DFT results

When Al5Cu7Hf (Imm2, No. 44) is calculated with DFT-r2SCAN, the calculated band gap is 0.00 eV.
When Pt2In3 (P-3m1) is calculated with optB88-vdW, the density of states within about 0.4 eV of the Fermi level is 0.267 states/eV per atom.
When Sc8As3Te4S (R-3m) is calculated with DFT-r2SCAN, the interband ε2 (3 eV) is 7.6 and the interband ε2 (5 eV) is 8.8.
When a Vac_S center in Cd2MgS3 (Imm2, No. 44) (4d (0, 0.16, 0.24), growth limit minimizing the defect's ΔHf) is calculated with r2SCAN with HSE06 band edges, the formation energy with Fermi level at valence band top (charge +2) is -1.30 eV, the formation energy with Fermi level at valence band top (charge +1) is 0.60 eV, the formation energy with Fermi level at valence band top (charge 0) is 1.61 eV, the formation energy with Fermi level at valence band top (charge -1) is 4.67 eV and the formation energy with Fermi level at valence band top (charge -2) is 7.96 eV.
When V2CSe (P63/mmc) is calculated with DFT-r2SCAN, the absorption of a small sphere in water (400 to 700 nm) is 15 μm²/μm³ and the absorption of a small sphere in water (700 to 1350 nm) is 6.2 μm²/μm³.
We ran r2SCAN+U on CoFeLa2O6 (R-3, No. 148) and found that its effective density of valence states at 300 K is 1.1e+20 per cm³, its distance to the next valence band of its spin is 0.04 eV and its distance to the valence top of the other spin is 0.31 eV.
When PoRb2Se4 (C2/m, No. 12) (temp. 300 K) is calculated with r2SCAN+rVV10, the lattice thermal conductivity (a) is 0.98 W/(m K), the lattice thermal conductivity (b) is 0.85 W/(m K) and the lattice thermal conductivity (c) is 1.3 W/(m K).
When F3Pu2Te (C2/m, No. 12) is calculated with DFT-r2SCAN, the site moments (Te) is -0.06 μB.
When CsRb3S2 (P-4m2) is calculated with DFT-HSE06, the calculated smallest direct gap is 2.884 eV.
When In2Mg3S6 (C2, No. 5) is calculated with DFT-r2SCAN, the net magnetic moment is 0.00 μB per atom.
When a Pb_Bi center in BiCu3S3 (P212121, No. 19) (at the allowed chemical potentials that minimize its formation energy) is calculated with r2SCAN with HSE06 band edges, the formation energy with Fermi level at valence band top (charge +1) is 1.50 eV, the formation energy with Fermi level at valence band top (charge 0) is 0.92 eV and the formation energy with Fermi level at valence band top (charge -1) is 0.99 eV.
We ran r2SCAN with spin–orbit coupling on electrons in LaAuO (P4/nmm) (remark: The undoped crystal's own electrons and holes change the coefficient by 10 μV/K or more up to 10¹⁹ per cm³ at 600 K and up to 10¹⁹ at 900 K, and the second set's often at heavier doping and lower temperature too. Those values hang on the gap, and on giving electrons and holes the same relaxation time. r2SCAN usually makes a gap too narrow. HSE06 gives these bands a gap of 0.34 eV) and found that its Seebeck coefficient at 900 K (doping 1e+18 per cm³) is -167 μV/K, its Seebeck coefficient at 900 K (doping 1e+19 per cm³) is -242 μV/K, its Seebeck coefficient at 900 K (doping 1e+20 per cm³) is -227 μV/K and its Seebeck coefficient at 900 K (doping 1e+21 per cm³) is -56 μV/K.